DFT results

Within r2SCAN, V4SnC2As [P-6m2] is found to have a permittivity at 633 nm (ε1) of -0.02 and a permittivity at 633 nm (ε2) of 17.